{"formula": "monoclinic EuI2", "xc": "r²SCAN+rVV10", "constant-volume heat capacity at 50 K [J/(mol K)]": 51.6, "constant-volume heat capacity at 100 K [J/(mol K)]": 67.5, "constant-volume heat capacity at 200 K [J/(mol K)]": 72.9, "constant-volume heat capacity at 298 K [J/(mol K)]": 73.8, "constant-volume heat capacity at 600 K [J/(mol K)]": 74.7, "constant-volume heat capacity at 1000 K [J/(mol K)]": 74.7}
{"formula": "Zn2NiTi3O9", "sg": "P-3", "xc": "harmonic phonons (r²SCAN, with PBEsol+U's Born charges)", "r2SCAN first phonon gap ω_top/ω_bottom (no gap = 1)": 1, "phonon zero-point energy computed with the r2SCAN functional [meV atom⁻¹]": 68.1, "harmonic vibrational entropy at 298 K from r2SCAN [J/(mol K)]": 266, "harmonic heat capacity C_V at 298 K (r2SCAN) [J/(mol K)]": 285, "volumetric lattice heat capacity C_V/V at 298 K from r2SCAN harmonic phonons [MJ/(m³·K)]": 3.09}